DFT results

Calculations on BaIr2GaAs (space group I4mm) with DFT-r2SCAN yield a Fermi-level density of states g(EF) in the presence of SOC of 0.22 per eV per atom. Calculations on SnGe2 (tin germanide) (space group Imm2, #44) with DFT-PBEsol yield a mean atomic volume of 26.6 Å3/atom. With DFT-r2SCAN, we obtain for ordered Mg0.5Hg0.5S (space group P3m1, #156) a convex hull distance ΔE_hull of 89 meV atom⁻¹, an E_coh of 2.89 eV/atom, a ρ of 5.54 g/cm3 and a SOC-corrected formation energy of -0.874 eV/atom. Calculations on Tl3CuNb2Se12 (thallium copper niobium selenide) (space group P21/c, #14) with r2SCANh yield a calculated band gap Eg of 1.76 eV. With DFT-r2SCAN, we obtain for intermetallic Sr2Ag7 (space group Cmcm, #63) a Sr 4d partial density of states at the Fermi level per eV per Sr atom of 0.57 and an Ag 4d partial density of states at the Fermi level per eV per Ag atom of 0.036. Calculations on a (001) slab of intermetallic Ba2Mg2ScBi4 (space group C2/m, #12) (7.2 Å film) with DFT-r2SCAN yield a surface formation energy of 0.48 J m⁻². With PET-MAD-S 1.6 (machine-learned potential), we obtain for neutral antisite Ti on the Nb sublattice (TiNb) (next to 8 Nb) in intermetallic TiTa2Nb5 (space group I4/mmm, #139) (32-atom cell, from the pure elements) a formation energy of 0.22 eV. With r2SCAN+rVV10, we obtain for K3SmAc2S6 (potassium samarium actinium sulfide) (space group C2/m, #12) an actinium electric field gradient (Vzz) of 13.7 ×10²¹ V/m² and a ηQ(Ac) of 0.36. Calculations on intermetallic SrPdPtIn5 (space group Imm2, #44) with DFT-r2SCAN yield an ε2 at 0.5 eV excluding the intraband (Drude) term of 37, an ε2 at 0.75 eV excluding the intraband (Drude) term of 35, an ε2 at 1 eV excluding the intraband (Drude) term of 45, an ε2 at 1.25 eV excluding the intraband (Drude) term of 47, an ε2 at 1.5 eV excluding the intraband (Drude) term of 38 and an ε2 at 2 eV excluding the intraband (Drude) term of 20. Calculations on MgHf2Pt4Zn (space group R-3m) (+1.2% uniaxial strain along [0001]) with DFT-PBEsol yield a mean atomic volume of 16.5 Å3/atom. Calculations on La2YScS6 (space group P21/c) with DFT-r2SCAN yield a max. phonon frequency of 372 1/cm, a highest zone-center longitudinal optical phonon frequency of 372 1/cm, a ⟨ωph⟩ of 187 1/cm, a θD (from mean phonon frequency) of 359 K, a max. phononic bandgap width of 20 1/cm and a vibrational zero-point energy of 34.8 meV atom⁻¹. With r2SCAN+rVV10, we obtain for P2S5 (space group C2/c) a valence-band separation Ev1 − Ev2 of 0.00 eV. With DFT-r2SCAN, we obtain for ordered CoGa0.5Al0.5 (space group Fm-3m, #225) a ρ of 7.74 g/cm3, an E_hull (compound itself excluded from the hull) of 2 meV atom⁻¹, an E_coh of 4.33 eV/atom and a DOS at the Fermi level of 0.21 per eV per atom. Calculations on YLaCN2O2 (space group P3m1, #156) with vdW-DF-cx yield a min. optical phonon freq. at Γ (imag. as negative) of 101.9 1/cm. With DFT-HSE06, we obtain for Cd on Se's site in MgCdSe2 (space group P3m1) (site 1a at 0 0 0.63) a transition level ε(2+/+) measured from the VBM of 1.77 eV, a transition level ε(2+/+) measured down from the CBM of 0.59 eV, a transition level ε(+/0) measured from the VBM of 1.84 eV and a donor ionization energy (+/0) of 0.52 eV. With r2SCAN + SOC, we obtain for n-type carriers in CuDyOSe (space group P4/nmm, #129) a maximum PF/τ at 300 K of 2.1 ×10¹⁰ W/(m K² s), a maximum PF/τ at 600 K of 11 ×10¹⁰ W/(m K² s) and a maximum PF/τ at 900 K of 33 ×10¹⁰ W/(m K² s). Calculations on Rb2Na3ReO6 (rubidium sodium rhenium oxide) (space group C2/m, #12) with DFT-r2SCAN yield an electron effective mass m* of 2.00 m_0. With r2SCAN+U, we obtain for Ag3FeF7 (space group Cm) an electron effective mass m* of 3.60 m_0. Calculations on intermetallic Ti4VMn5 (space group P4/mmm, #123) with DFT-r2SCAN yield a 3d orbital population per Ti atom (occupied states) of 3.0, a centre of gravity of the occupied Ti 3d states with respect to the Fermi energy of -1.75 eV, a 3d orbital population per V atom (occupied states) of 3.9, a centre of gravity of the occupied V 3d states with respect to the Fermi energy of -1.94 eV, a 3d orbital population per Mn atom (occupied states) of 5.9 and a centre of gravity of the occupied Mn 3d states with respect to the Fermi energy of -2.01 eV. With DFT-r2SCAN, we obtain for intermetallic PdAg3Zn6 (space group P21/m, #11) an average QTAIM charge of Pd of -0.63 e, an average QTAIM charge of Ag of -0.27 e and an average QTAIM charge of Zn of 0.24 e. Calculations on intermetallic Ca2MgAl (space group P4/mmm, #123) with DFT-r2SCAN yield a mean atomic volume of 27.9 Å3/atom. Calculations on PdAg2F (space group P-6m2) with DFT-r2SCAN yield a K0 of 119 GPa. With r2SCAN+rVV10, we obtain for alpha-NiMoO4 (space group C2/m) (+2.4% biaxial strain in the (001) plane) a mean atomic volume of 12.3 Å3/atom. Calculations on Na4NiU3N8 (space group C2/m) with DFT-r2SCAN yield a convex hull distance ΔE_hull of 81 meV atom⁻¹, an E_coh of 4.88 eV/atom, a ρ of 7.23 g/cm3 and a SOC-corrected formation energy of -0.946 eV/atom. Calculations on Cs7Ca4N45 (space group P-1, #2) with DFT-r2SCAN yield an average QTAIM charge of Cs of 0.90 e, an average QTAIM charge of Ca of 1.64 e and an average QTAIM charge of N of -0.29 e. Calculations on intermetallic TaPt6Zn (space group P4/mmm, #123) with DFT-r2SCAN yield a mean atomic volume of 15.2 Å3/atom. Calculations on intermetallic La2Mg3In4 (space group Cmce, #64) with DFT-r2SCAN yield a mean atomic volume of 26.5 Å3/atom. With r2SCAN+rVV10, we obtain for As2SO6 (space group P21212) an average QTAIM atomic volume of As of 16.0 Å³, an average QTAIM atomic volume of S of 3.6 Å³ and an average QTAIM atomic volume of O of 14.9 Å³. With HSE06+D3, we obtain for a freestanding sheet of gamma′-gallium monoselenide (2 layers) a surface electron affinity (EA) of 3.61 eV. Experimentally, GaSe (phase not stated) has a surface electron affinity of 3.35 eV. With PET-OMAD-S (machine-learned potential), we obtain for Si substituting for Ga in LiIrGa2 (space group Fm-3m) (1 in 16) a substitution energy E_sub of -0.20 eV. Calculations on NiRhSn4 (space group P4/mmm) with DFT-r2SCAN yield a 300 K resistivity of 8-nm-wide square nanowires calculated with the r²SCAN functional of 31.5 μΩ·cm. With DFT-r2SCAN, we obtain for intermetallic ScHfZrIn (space group P4/nmm, #129) a Fermi-level density of states g(EF) in the presence of SOC of 0.87 per eV per atom.